HSE06 predicts that orthorhombic Ca₂CuCoN₂ (Pmmm, #47) has a theoretical smallest valence-to-conduction band separation at the same k-point of 1.26 eV.
GW (G₀W₀@r2SCAN) predicts that tetragonal BaMnAsF (P4/nmm, #129) has a theoretical smallest valence-to-conduction band separation at the same k-point of 1.84 eV, a theoretical SOC-corrected band gap of 1.78 eV, a QP weight at the VBM of 0.73 and a quasiparticle weight at the conduction band minimum of 0.75.
r2SCAN+rVV10 gives monoclinic Pb₂Hf₃S₈ (C2/m, #12) a theoretical smallest valence-to-conduction band separation at the same k-point of 1.79 eV and a theoretical SOC-corrected band gap of 1.37 eV.
r2SCAN+U predicts that triclinic KMn(PO₄)₂ (P1̄, #2) has a theoretical smallest valence-to-conduction band separation at the same k-point of 0.49 eV.
HSE06 gives triclinic La₂Sb₂O₇ (P1, #1) a theoretical smallest valence-to-conduction band separation at the same k-point of 3.76 eV, a theoretical SOC-corrected band gap of 3.03 eV and a theoretical smallest direct gap including spin–orbit coupling (SOC) of 3.76 eV.
HSE06 gives monoclinic Ca₂CrTaO₆ (P2₁/m, #11) a theoretical smallest valence-to-conduction band separation at the same k-point of 4.14 eV and a theoretical SOC-corrected band gap of 3.95 eV.
HSE06 gives trigonal BaCuIO₆ (P312, #149) a theoretical smallest valence-to-conduction band separation at the same k-point of 2.87 eV and a theoretical SOC-corrected band gap of 2.82 eV.
HSE06 gives monoclinic K₂Mn₂C₁₂O₁₂·2H₂O (P2₁/c, #14) a theoretical smallest valence-to-conduction band separation at the same k-point of 3.28 eV.
HSE06 predicts that orthorhombic K₄Au₂BiAs (Amm2, #38) has a theoretical smallest valence-to-conduction band separation at the same k-point of 1.59 eV, a theoretical SOC-corrected band gap of 1.36 eV and a theoretical smallest direct gap including spin–orbit coupling (SOC) of 1.40 eV.
r2SCAN+rVV10 gives 2H-tantalum disulfide a theoretical smallest valence-to-conduction band separation at the same k-point of 0.23 eV and a theoretical SOC-corrected band gap of 0.05 eV.
HSE06+D3 gives alpha-Bi2O2(SeO3) (Aem2) a theoretical smallest valence-to-conduction band separation at the same k-point of 4.13 eV.
HSE06 predicts that monoclinic NaGe₃SbTe₅ (Cm, #8) has a theoretical smallest valence-to-conduction band separation at the same k-point of 1.05 eV.
HSE06 predicts that Ga2Cr4O9 (P-3c1) has a theoretical smallest valence-to-conduction band separation at the same k-point of 4.34 eV.
HSE06 predicts that wurtsalt ZnZrN₂ (P3m1, #156) has a theoretical smallest valence-to-conduction band separation at the same k-point of 3.96 eV, a theoretical SOC-corrected band gap of 3.23 eV, a crystal density of 6.26 g/cc and a formation energy ΔEcp relative to the most competing phases of -38 meV per atom.
HSE06 gives C8H14N2O7S2 (P2/c) a theoretical smallest valence-to-conduction band separation at the same k-point of 4.91 eV and a theoretical SOC-corrected band gap of 4.91 eV.
HSE06 gives GdHoAg2O4 (P-3m1) (remark: 4f levels left out) a theoretical smallest valence-to-conduction band separation at the same k-point of 3.87 eV.